r²SCAN+rVV10 with independent particles and HSE06's gap, where absorption reaches 1 per μm gives tetragonal Ag2SrSiS4 (I-42m, no. 121) (gap: HSE06, wavelength: 589, thickness: 500) (remark: by direct transitions alone, 1.43 eV above the indirect gap) a photon energy at which absorption reaches 1 per μm of 3.17 eV.
r²SCAN with independent particles and vdW-DF-cx's gap, where absorption reaches 1 per μm predicts that RaHgTeS (Cmc21) has a photon energy at which absorption reaches 1 per μm of 0.74 eV.
r²SCAN+rVV10 with independent particles and HSE06's gap, where absorption reaches 1 per μm gives cubic TaK3Se4 (I-43m, no. 217) a photon energy at which absorption reaches 1 per μm of 2.82 eV.
r²SCAN+rVV10 with independent particles and HSE06's gap, where absorption reaches 1 per μm predicts that monoclinic AuKI3 (C2/m, no. 12) (remark: by direct transitions alone, 0.02 eV above the indirect gap) has a photon energy at which absorption reaches 1 per μm of 1.05 eV.
r²SCAN+rVV10 with independent particles and HSE06's gap, where absorption reaches 1 per μm gives B2AsP (I-42d) (gap: HSE06, wavelength: 589, thickness: 500) (remark: by direct transitions alone, 2.00 eV above the indirect gap) a photon energy at which absorption reaches 1 per μm of 3.86 eV.
r²SCAN+rVV10 with independent particles and r²SCAN+rVV10's gap, where absorption reaches 1 per μm predicts that tetragonal CaKAs (P4/nmm, no. 129) (remark: by direct transitions alone, 0.23 eV above the indirect gap) has a photon energy at which absorption reaches 1 per μm of 2.17 eV.
r²SCAN with independent particles and r²SCAN's gap, where absorption reaches 1 per μm predicts that tetragonal MgLaSbO (P4/nmm, no. 129) (remark: by direct transitions alone, 1.12 eV above the indirect gap) has a photon energy at which absorption reaches 1 per μm of 2.37 eV.
r²SCAN with independent particles and r²SCAN's gap, where absorption reaches 1 per μm gives tetragonal ZnLaSbO (P4/nmm, no. 129) a photon energy at which absorption reaches 1 per μm of 1.67 eV.
r²SCAN+rVV10 with independent particles and HSE06's gap, where absorption reaches 1 per μm gives orthorhombic tin telluride (Cmc21, no. 36) (remark: by direct transitions alone, 0.52 eV above the indirect gap) a photon energy at which absorption reaches 1 per μm of 1.06 eV.
an independent-particle absorption spectrum (r²SCAN+D4, shifted to HSE06's gap) predicts that triclinic niobium oxide dibromide (P-1, no. 2) (remark: by direct transitions alone, 0.31 eV above the indirect gap) has a photon energy at which absorption reaches 1 per μm of 2.07 eV.
r²SCAN with independent particles and rev-vdW-DF2's gap, where absorption reaches 1 per μm predicts that tetragonal magnesium indium telluride (P-42m, no. 111) has a photon energy at which absorption reaches 1 per μm of 0.93 eV.
r²SCAN with independent particles and HSE06's gap, where absorption reaches 1 per μm predicts that orthorhombic ScCuSrS3 (Cmcm, no. 63) (remark: by direct transitions alone, 0.66 eV above the indirect gap) has a photon energy at which absorption reaches 1 per μm of 2.54 eV.